DFT results

MnSn(BO3)2 [R-3]; r²SCAN+U; energy above the ground-state hull 0.0 meV per atom; density 4.77 g/cm³; formation energy per atom including spin-orbit coupling -2.381 eV per atom; vs experiment: density 4.73 g/cm³ (tusionite)
double perovskite bismuth nickel manganese oxide [P2$_{1}$/c, #14]; r²SCAN+U; energy above the ground-state hull 19 meV per atom; density 8.99 g/cm³; formation energy per atom including spin-orbit coupling -1.394 eV per atom
Cu$_{2}$Mg$_{2}$Ca$_{3}$Sb$_{4}$ [P$\bar{3}$m1, #164]; r²SCAN+rVV10; energy above the ground-state hull 13 meV per atom; cohesive energy 3.52 eV per atom; density 4.71 g/cm³; formation energy per atom including spin-orbit coupling -0.814 eV per atom
Ag$_{3}$SrF$_{6}$ [Cmmm, #65]; DFT-r2SCAN; energy above the ground-state hull 57 meV per atom; cohesive energy 3.65 eV per atom; density 5.18 g/cm³
LiNbO$_{3}$ (lithium metaniobate) [P4mm, #99]; DFT-r2SCAN; energy above the ground-state hull 86 meV per atom; cohesive energy 6.02 eV per atom; density 3.91 g/cm³; vs experiment: LiNbO3 (trigonal 3m, R3c): density 4.64 g/cm³ (single crystal)
MnCdLi$_{2}$F$_{6}$ [R3, #146]; r²SCAN+U; energy above the ground-state hull 34 meV per atom; density 4.33 g/cm³
ScSI [Pmmn, #59]; r²SCAN+rVV10; energy above the ground-state hull 0.0 meV per atom; cohesive energy 4.79 eV per atom; density 3.83 g/cm³; formation energy per atom including spin-orbit coupling -1.872 eV per atom
C$_{16}$H$_{11}$Cl$_{2}$NOS [P$\bar{1}$, #2]; r²SCAN+rVV10; energy above the ground-state hull 261 meV per atom; cohesive energy 5.14 eV per atom; density 1.60 g/cm³
GeN$_{2}$H$_{6}$F$_{4}$ [P2$_{1}$/c, #14]; r²SCAN+rVV10; energy above the ground-state hull 0.0 meV per atom; cohesive energy 3.81 eV per atom; density 2.60 g/cm³
AcUHfO6 [P-31c]; r²SCAN+U; energy above the ground-state hull 60 meV per atom; density 8.42 g/cm³
hexagonal perovskite rubidium nickel trichloride; r²SCAN+U; energy above the ground-state hull 0.0 meV per atom; density 3.31 g/cm³
Cs4Ga2Se5 [P-1]; r²SCAN+rVV10; energy above the ground-state hull 3 meV per atom; cohesive energy 3.32 eV per atom; density 4.54 g/cm³
gamma-trititanium pentaoxide; r²SCAN+U; energy above the ground-state hull 14 meV per atom; density 4.26 g/cm³; vs experiment: density 4.35 g/cm³ (γ, monoclinic, X-ray density)
BaBi$_{2}$Ta$_{2}$O$_{9}$ (barium bismuth tantalate) [Cmc2$_{1}$, #36]; DFT-r2SCAN; energy above the ground-state hull 0.0 meV per atom; cohesive energy 6.01 eV per atom; density 8.82 g/cm³; formation energy per atom including spin-orbit coupling -2.507 eV per atom
CdTl$_{2}$Rb$_{2}$F$_{6}$ [C2/m, #12]; DFT-r2SCAN; energy above the ground-state hull 62 meV per atom; cohesive energy 3.47 eV per atom; density 5.54 g/cm³; formation energy per atom including spin-orbit coupling -2.347 eV per atom
RbAgHfS3 [P21/m]; DFT-r2SCAN; energy above the ground-state hull 0.0 meV per atom; cohesive energy 4.52 eV per atom; density 5.26 g/cm³; formation energy per atom including spin-orbit coupling -1.375 eV per atom